{"compound": "TcV", "space_group": "Pm-3m", "method": "r²SCAN", "rigidity modulus [GPa]": 137, "modulus of elasticity in tension [GPa]": 352, "Poisson's coefficient ν": 0.29, "ρ [g/cm^3]": 9.10, "bulk modulus (K) [GPa]": 273, "Ranganathan–Ostoja-Starzewski anisotropy index": 0.41}